First-principles data

| formula | space group | case | method | remark | result |
|---|---|---|---|---|---|
| Cu15Si4-type Li15Ge4 | - | - | r²SCAN | - | reflectivity at 450 nm 40 %; reflectivity at 550 nm 45 %; reflectivity at 633 nm 39 %; reflectivity at 650 nm 40 % |
| CaPtP | Pmc21 | - | HSE06 + SOC | - | c-axis electrical conductivity per relaxation time σ/τ of the undoped material at 300 K 1.0 ×10¹⁸ per Ω m s; c-axis electrical conductivity per relaxation time σ/τ of the undoped material at 600 K 2.2 ×10¹⁸ per Ω m s; c-axis electrical conductivity per relaxation time σ/τ of the undoped material at 900 K 3.7 ×10¹⁸ per Ω m s |
| Rb2USnSe4 | P2/m | - | r2SCAN+rVV10 | - | largest spin magnetic moment in an atom-centered sphere 2.02 μB |
| Ti4AuSiN2 | P-6m2 | neutral silicon-on-gold antisite defect, 32-atom supercell | SOGGA | - | average DOS within approximately ±0.4 eV of the Fermi level 0.537 states/eV per atom |
| SrTa4O11 | P6322 | neutral tantalum-site vacancy, Wyckoff position 6g (0.64, 0, 0), Ta-rich limit | r²SCAN | - | formation energy before geometry optimization 20.58 eV; change in total magnetic moment 1 μB |
| VPtGa | P63/mmc | - | optB88-vdW | not the ground state; doubtful | E_form -0.44 eV atom⁻¹ |
| ZrV2O5 | Cmcm | - | r²SCAN | - | calculated density 4.61 g/cm^3; decomposition energy ΔEd (compound minus competing phases) 66 meV/atom; cohesive energy 6.65 eV atom⁻¹ |
| CaCuP4O12 | C2/c | (001) surface plane, terminated by 2 O over O, from the bulk band edges | HSE | - | surface electron affinity (EA) 5.75 eV |